With r²SCAN, we obtain for LaRhTe (#194) an avg. Bader vol. (La) of 22.1 Å3, an avg. Bader vol. (Rh) of 23.4 Å3 and an avg. Bader vol. (Te) of 28.2 Å3.
Calculations on Br2O2Pb3 (#62) with r²SCAN+rVV10 yield an avg. Bader vol. (Pb) of 25.8 Å3, an avg. Bader vol. (O) of 13.8 Å3 and an avg. Bader vol. (Br) of 35.5 Å3.
With r²SCAN+U, we obtain for K2Ni2O6Te (#12) an avg. Bader vol. (K) of 17.9 Å3, an avg. Bader vol. (Ni) of 9.3 Å3, an avg. Bader vol. (Te) of 8.7 Å3 and an avg. Bader vol. (O) of 13.9 Å3.
With r²SCAN, we obtain for AlNb2Zn2 (#65) an avg. Bader vol. (Nb) of 17.2 Å3, an avg. Bader vol. (Zn) of 16.0 Å3 and an avg. Bader vol. (Al) of 12.7 Å3.
Calculations on BaGa (#62) with r²SCAN yield an avg. Bader vol. (Ba) of 34.2 Å3 and an avg. Bader vol. (Ga) of 35.9 Å3.
Calculations on Br5Cl2Cs3Sr2 (#139) with r²SCAN+rVV10 yield an avg. Bader vol. (Cs) of 42.9 Å3, an avg. Bader vol. (Sr) of 18.2 Å3, an avg. Bader vol. (Br) of 43.8 Å3 and an avg. Bader vol. (Cl) of 42.8 Å3.
With r²SCAN+rVV10, we obtain for Sr2CaPbBr8 (P2/m) an avg. Bader vol. (Sr) of 19.6 Å3, an avg. Bader vol. (Ca) of 14.0 Å3, an avg. Bader vol. (Pb) of 25.6 Å3 and an avg. Bader vol. (Br) of 42.7 Å3.
Calculations on Ac2Cs2HfS6 (#12) with r²SCAN+rVV10 yield an avg. Bader vol. (Cs) of 38.7 Å3, an avg. Bader vol. (Ac) of 25.1 Å3, an avg. Bader vol. (Hf) of 12.7 Å3 and an avg. Bader vol. (S) of 34.7 Å3.
Calculations on Ag2S6Sc2Ti (#162) with r²SCAN yield an avg. Bader vol. (Ag) of 18.3 Å3, an avg. Bader vol. (Sc) of 9.7 Å3, an avg. Bader vol. (Ti) of 9.1 Å3 and an avg. Bader vol. (S) of 25.1 Å3.
Calculations on Ag4Cl7Li (#8) with r²SCAN yield an avg. Bader vol. (Li) of 3.8 Å3, an avg. Bader vol. (Ag) of 18.6 Å3 and an avg. Bader vol. (Cl) of 27.4 Å3.
With r²SCAN, we obtain for Co2CuPd9 (#123) an avg. Bader vol. (Co) of 10.9 Å3, an avg. Bader vol. (Pd) of 15.3 Å3 and an avg. Bader vol. (Cu) of 11.3 Å3.
Calculations on Ca4RhGa (C2/c) with r²SCAN yield an avg. Bader vol. (Ca) of 18.2 Å3, an avg. Bader vol. (Rh) of 38.7 Å3 and an avg. Bader vol. (Ga) of 60.2 Å3.
Calculations on Cd2I8Pt (#12) with r²SCAN+rVV10 yield an avg. Bader vol. (Cd) of 21.6 Å3, an avg. Bader vol. (Pt) of 18.9 Å3 and an avg. Bader vol. (I) of 44.6 Å3.
With r²SCAN, we obtain for RhSiTi (#189) an avg. Bader vol. (Ti) of 10.0 Å3, an avg. Bader vol. (Rh) of 18.5 Å3 and an avg. Bader vol. (Si) of 14.4 Å3.
With r²SCAN, we obtain for O12P4Sb (#15) an avg. Bader vol. (Sb) of 11.9 Å3, an avg. Bader vol. (P) of 3.0 Å3 and an avg. Bader vol. (O) of 16.7 Å3.
Calculations on As2C3Sc8 (#12) with r²SCAN yield an avg. Bader vol. (Sc) of 13.5 Å3, an avg. Bader vol. (C) of 20.9 Å3 and an avg. Bader vol. (As) of 40.1 Å3.
Calculations on AuCoSe2 (#194) with r²SCAN yield an avg. Bader vol. (Co) of 10.2 Å3, an avg. Bader vol. (Au) of 26.6 Å3 and an avg. Bader vol. (Se) of 21.0 Å3.
Calculations on Cl6Cs2Sb (#141) with r²SCAN+rVV10 yield an avg. Bader vol. (Cs) of 35.9 Å3, an avg. Bader vol. (Sb) of 15.1 Å3 and an avg. Bader vol. (Cl) of 31.2 Å3.
With r²SCAN, we obtain for SbTa2Ti (#131) an avg. Bader vol. (Ti) of 12.3 Å3, an avg. Bader vol. (Ta) of 18.1 Å3 and an avg. Bader vol. (Sb) of 23.9 Å3.
Calculations on Ni3Sb (Pmmn) with r²SCAN yield an avg. Bader vol. (Ni) of 11.2 Å3 and an avg. Bader vol. (Sb) of 16.4 Å3.
Calculations on Ag3AuSb4Sr2 (#115) with r²SCAN+rVV10 yield an avg. Bader vol. (Sr) of 20.8 Å3, an avg. Bader vol. (Ag) of 22.8 Å3, an avg. Bader vol. (Au) of 25.9 Å3 and an avg. Bader vol. (Sb) of 30.0 Å3.
With r²SCAN, we obtain for NS2V6 (#12) an avg. Bader vol. (V) of 10.7 Å3, an avg. Bader vol. (N) of 9.7 Å3 and an avg. Bader vol. (S) of 16.4 Å3.
With r²SCAN, we obtain for As3Mn3NiRh2 (#38) an avg. Bader vol. (Mn) of 11.2 Å3, an avg. Bader vol. (Ni) of 12.0 Å3, an avg. Bader vol. (Rh) of 16.8 Å3 and an avg. Bader vol. (As) of 17.3 Å3.
Calculations on C3Cr4Ni3Sc2 (#15) with r²SCAN yield an avg. Bader vol. (Sc) of 9.9 Å3, an avg. Bader vol. (Cr) of 9.6 Å3, an avg. Bader vol. (Ni) of 15.6 Å3 and an avg. Bader vol. (C) of 10.7 Å3.